Calculated properties

At the DFT-r2SCAN level, Li2CaC3 [I4/mmm] shows a magnetic moment of 0.00 μB/formula unit. According to BEEF-vdW, rhombohedral Ga₃Mg₂Mn [R3̄m, No. 166] has a magnetic moment of 0.00 μB/formula unit. According to DFT-r2SCAN, Nb5MoSb2 [P42/nnm] has a magnetic moment of 0.00 μB/formula unit. At the optPBE-vdW level, monoclinic F₆NaOs [C2, No. 5] (remark: another spin order may be lower) shows a magnetic moment of 3.00 μB/formula unit. According to r2SCAN+U, monoclinic I₈NaNpSn₂ [P2/m, No. 10] has a magnetic moment of 4.00 μB/formula unit. According to DFT-PBEsol, rhombohedral Fe₅Ni₃ [R32, No. 155] (remark: another spin order may be lower) has a magnetic moment of 15.01 μB/formula unit. At the DFT-r2SCAN level, cubic CuGaPt₆ [Fm3̄m, No. 225] shows a magnetic moment of 0.00 μB/formula unit. According to r2SCAN+U, VReCl6 [P-31m] has a magnetic moment of 6.0 μB/formula unit. At the TM level, tetragonal Cu₂FeIr [P4mm, No. 99] (remark: not the ground state) shows a magnetic moment of 2.61 μB/formula unit. According to DFT-PBE, monoclinic Fe₃Ni₂ [C2/m, No. 12] has a magnetic moment of 9.04 μB/formula unit. At the DFT-r2SCAN level, monoclinic Bi₃C₂₀CoIn₈Pb₈Ti₈Zr₂₈ [Cm, No. 8] (remark: the magnetic order is undecided) shows a magnetic moment of 0.94 μB/formula unit. According to r2SCAN+rVV10, monoclinic bismuth disulfide [C2/m, No. 12] has a magnetic moment of 0.00 μB/formula unit. At the PBE0 level, orthorhombic C₃F₆K₂O₄ [Pnnm, No. 58] shows a magnetic moment of 0.00 μB/formula unit. At the DFT (LDA) level, tetragonal CoRuTa₂ [P4/mmm, No. 123] shows a magnetic moment of 0.00 μB/formula unit. According to DFT-PBE, hexagonal CuLuNi₄ [P6̄m2, No. 187] has a magnetic moment of 0.61 μB/formula unit. At the DFT-r2SCAN level, SiC3 [I-42d] shows a magnetic moment of 0.00 μB/formula unit.